DFT results

Ba2NiN2 (space group I4/mmm, #139), temperature: 300 K by DFT (r2SCAN) → lattice contribution to the thermal conductivity along a within one grain of size 100 nm 2.5 W/m·K, lattice thermal conductivity along the b axis within a single 100 nm grain 2.5 W/m·K, grain-interior phonon thermal conductivity parallel to c at 100 nm grain size 2.7 W/m·K
CaNi2TeO6 (space group R3, #146), temperature: 300 K by r2SCAN+U → lattice contribution to the thermal conductivity along a within one grain of size 100 nm 4.7 W/m·K, lattice thermal conductivity along the b axis within a single 100 nm grain 4.7 W/m·K, grain-interior phonon thermal conductivity parallel to c at 100 nm grain size 4.1 W/m·K
ZnGaAlSe4 (space group I-4, #82), temperature: 600 K by DFT (r2SCAN) → lattice contribution to the thermal conductivity along a within one grain of size 100 nm 2.5 W/m·K, lattice thermal conductivity along the b axis within a single 100 nm grain 2.5 W/m·K, grain-interior phonon thermal conductivity parallel to c at 100 nm grain size 3.0 W/m·K
Lu3RuO7 (space group Amm2, #38), temperature: 600 K by DFT (r2SCAN) → lattice contribution to the thermal conductivity along a within one grain of size 100 nm 2.2 W/m·K, lattice thermal conductivity along the b axis within a single 100 nm grain 1.5 W/m·K, grain-interior phonon thermal conductivity parallel to c at 100 nm grain size 1.3 W/m·K